At the PET-OMat-S (machine-learned potential) level, cubic Al<sub>4</sub>AsP<sub>3</sub> in P-43m shows a volume of the unit cell of 172.0 Å³ and a number of formula units Z of 1.
At the DFT (PBEsol) level, tetragonal TiPt<sub>3</sub>In<sub>2</sub> in P4/mmm shows a volume of the unit cell of 101.1 Å³ and a number of atoms in the cell of 6.
According to r²SCAN+rVV10, monoclinic chlorofluoromethane (CH<sub>2</sub>ClF) in P2<sub>1</sub> has a volume of the unit cell of 125.4 Å³, a number of formula units Z of 2 and a volume per atom of 12.54 Å³.
At the r²SCAN+rVV10 level, monoclinic TiSn(PO<sub>4</sub>)<sub>2</sub> in P2<sub>1</sub>/m shows a volume of the unit cell (24 atoms) of 314.2 Å³.
At the DFT (PBEsol) level, tetragonal Cd<sub>2</sub>TeS in P-4m2 shows a volume of the unit cell (4 atoms) of 116.5 Å³ and a volume per atom of 29.14 Å³.
According to optPBE-vdW, tetragonal magnesium indium selenide (MgIn<sub>2</sub>Se<sub>4</sub>) in I-4 has a volume of the unit cell of 414.4 Å³ and a number of formula units Z of 2.
At the DFT (PBE) level, Ta3B2 in P4/mbm shows a volume of the unit cell (10 atoms) of 127.1 Å³.
According to r²SCAN+D3(BJ)-ATM, cubic gallium antimonide has a volume of the unit cell (Z = 4) of 227.6 Å³.
At the DFT (PBEsol) level, rhombohedral MoSiC<sub>2</sub> in R3m shows a volume of the unit cell (hexagonal axes, 12 atoms) of 137.8 Å³ and a volume per atom of 11.48 Å³.
At the DFT-LDA level, hexagonal Ti<sub>4</sub>AlC<sub>2</sub>Te in P-6m2 shows a volume of the unit cell of 111.2 Å³ and a number of formula units Z of 1.
At the DFT (r2SCAN) level, Ti6Ru3Os3AsP5 in P31m shows a volume of the unit cell of 251.6 Å³ and a number of formula units Z of 1.
At the DFT-LDA level, orthorhombic germanium monosulfide in Pnma shows a volume of the unit cell of 150.9 Å³, a number of formula units Z of 4 and a volume per atom of 18.87 Å³.
At the DFT (PBEsol) level, trigonal InGa<sub>3</sub>P<sub>2</sub>As<sub>2</sub> in P3m1 shows a volume of the unit cell of 181.3 Å³, a number of atoms in the cell of 8 and a volume per atom of 22.66 Å³.
At the PET-OMat-S (machine-learned potential) level, MgNiPd2 in P4/mmm shows a volume of the unit cell of 57.19 Å³ and a number of formula units Z of 1.
At the DFT (r2SCAN) level, HgCd3Te4 in I-42m shows a volume of the unit cell (16 atoms) of 564.9 Å³.
At the r²SCAN+rVV10 level, trigonal KLaCdBr<sub>6</sub> in P-31c shows a volume of the unit cell of 644.6 Å³ and a number of formula units Z of 2.
At the HISS level, NiS in Fm-3m shows a volume of the unit cell (8 atoms) of 101.9 Å³.
According to DFT (r2SCAN), tetragonal SbSO in I4/mmm has a volume of the unit cell (Z = 4) of 209.7 Å³.
At the r²SCAN+D3(BJ) level, C22H12S4 in P-1 (remark: doubtful: the cell isn't fully relaxed) shows a volume of the unit cell (76 atoms) of 818.0 Å³ and a volume per atom of 10.76 Å³.
At the rigid-ion Morse (force field) level, Ruddlesden-Popper Ba<sub>2</sub>ZrO<sub>4</sub> in I4/mmm shows a volume of the unit cell (14 atoms) of 238.5 Å³.
At the DFT (r2SCAN) level, rhombohedral sodium yttrium oxide (NaYO<sub>2</sub>) in R-3m shows a volume of the unit cell (hexagonal axes, 12 atoms) of 165.4 Å³.
According to r²SCAN+rVV10, rhombohedral Sr<sub>2</sub>PBr in R-3m has a volume of the unit cell (hexagonal axes) of 376.0 Å³ and a number of formula units Z of 3.
At the DFT (PBEsol) level, orthorhombic SrZn<sub>2</sub>Si<sub>2</sub> in Imm2 shows a volume of the unit cell of 186.7 Å³ and a number of formula units Z of 2.
At the PET-MAD-S 1.6 (machine-learned potential) level, orthorhombic In<sub>2</sub>GaSb<sub>2</sub>Bi in Imm2 shows a volume of the unit cell of 408.4 Å³ and a number of formula units Z of 2.